tetragonal Ce₂RhIn₈ in P4/mmm | r2SCAN | mass-specific heat capacity at 300 K 0.213 J/g·K | electronic heat capacity 4 J/(mol K)
tetragonal Hf₅BN₄ in I4/m | r2SCAN | mass-specific heat capacity at 300 K 0.210 J/g·K | electronic heat capacity 2 J/(mol K)
MAB phase Mn₂AlB₂ | r2SCAN | mass-specific heat capacity at 300 K 0.601 J/g·K | electronic heat capacity 1.5 J/(mol K)
hexagonal Ta₅N₆ in P6₃/mcm | r2SCAN | mass-specific heat capacity at 300 K 0.210 J/g·K | electronic heat capacity 2 J/(mol K)
tetragonal Y₂MgCu₂ in P4/mbm | r2SCAN | mass-specific heat capacity at 300 K 0.381 J/g·K | electronic heat capacity 3.5 J/(mol K)
CaZn5 in P6/mmm | r2SCAN | mass-specific heat capacity at 300 K 0.410 J/g·K | electronic heat capacity 1.2 J/(mol K)
tetragonal BaNb₇O₉ in P4/mmm | r2SCAN | mass-specific heat capacity at 300 K 0.373 J/g·K | electronic heat capacity 3 J/(mol K)
α-Ta₂C | r2SCAN | mass-specific heat capacity at 300 K 0.161 J/g·K | electronic heat capacity 0.6 J/(mol K)
1T-Ta₂CS₂ | r2SCAN+rVV10 | mass-specific heat capacity at 300 K 0.237 J/g·K | electronic heat capacity 1.0 J/(mol K)
tetragonal Cr₅Ge₃ in I4/mcm | r2SCAN | mass-specific heat capacity at 300 K 0.413 J/g·K | electronic heat capacity 4.0 J/(mol K)
tetragonal UFe₄Al₈ in I4/mmm | r2SCAN | mass-specific heat capacity at 300 K 0.439 J/g·K | electronic heat capacity 5 J/(mol K)
tetragonal Hf₂Si in I4/mcm | r2SCAN | mass-specific heat capacity at 300 K 0.182 J/g·K | electronic heat capacity 0.9 J/(mol K)